DFT results

Compound  Symmetry  System  Method  Remark  Result
ordered In0.25Al0.75P  #6  Al-site Si (Si_Al) (site 2 of 3), 1-in-12 replacement  DFT-PBEsol  -  substitution energy E_sub 1.7 eV
potassium sodium beryllium oxide (K2Na4Be2O5)  #136  -  DFT (r2SCAN)  without LO-TO splitting  highest optical phonon frequency at Γ 1007 1/cm